Compound, Space group, Functional, Calculated energy difference ΔEg between the smallest direct and fundamental band gaps using the optimally tuned (OT) hybrid [eV]
TlCu3In6SiTe13, #146, "an optimally tuned hybrid (PBE-based, with a spin-orbit correction)", 0.02
GeNb2O6, C2/c, "an optimally tuned hybrid (PBE-based, with a spin-orbit correction)", 0.07
HgSb2O6, #162, "an optimally tuned hybrid (PBE-based, with a spin-orbit correction)", 0.78
HfSiO4 (hafnium(IV) silicate), #141, "an optimally tuned hybrid (PBE-based, with a spin-orbit correction)", 0.41